{"formula": "trigonal CaGeSi", "sg": "P3m1", "xc": "r2SCAN meta-GGA", "cell volume (3 atoms) [Å³]": 66.66, "volume per atom [Å³]": 22.22}
{"formula": "MnSnF6", "sg": "Fm-3m", "xc": "TPSS", "remark": "not the ground state", "cell volume (Z = 4) [Å³]": 549.0}
{"formula": "monoclinic Nb5S6F6", "sg": "C2/c", "xc": "r2SCAN+rVV10", "cell volume (Z = 4) [Å³]": 1189}
{"formula": "CoGaNbO6", "sg": "P42nm", "xc": "r2SCAN+U", "cell volume [Å³]": 182.2, "number of atoms in the cell": 18}
{"formula": "perovskite HoCoO3", "xc": "LAK", "cell volume [Å³]": 209.4, "number of atoms in the cell": 20}
{"formula": "tetragonal Li3Pb2 intermetallic", "sg": "P4/mmm", "xc": "r2SCAN meta-GGA", "cell volume [Å³]": 215.9, "number of formula units Z": 2, "volume per atom [Å³]": 21.59}
{"formula": "hexagonal Na2S (sodium sulfide)", "sg": "P6_3/mmc", "xc": "MACE-MPA-0 (machine-learned potential)", "cell volume [Å³]": 125.3, "number of atoms in the cell": 6}
{"formula": "triclinic Mg2Cd2AsSe2I", "sg": "P1", "xc": "DFT (PBEsol)", "cell volume [Å³]": 234.2, "number of formula units Z": 1, "volume per atom [Å³]": 29.27}